Computed values

compound	space group	method	net spin moment [μB per atom]
triclinic VS2I2	P-1	r2SCAN+D4	0.00
orthorhombic Li2FeF4	Cmcm	r2SCAN+U	0.00